* Cs2Fe2O3Se (P-6m2): r2SCAN unit cell volume 381.1 Å³, number of formula units Z 2, volume per atom 23.82 Å³
* HfTiSe6 (Pm): HSE06+D3(BJ) unit cell volume 169.6 Å³, number of atoms in the cell 8